Calculated properties

DFT-r2SCAN gives Ni8Ir2Zn [C2/m] an average QTAIM charge of Ni of 0.06 e, an average QTAIM charge of Ir of -0.40 e and an average QTAIM charge of Zn of 0.30 e. DFT-r2SCAN predicts that Co2Ni8Pd [C2/m] has a net magnetization of 0.9 μB per atom.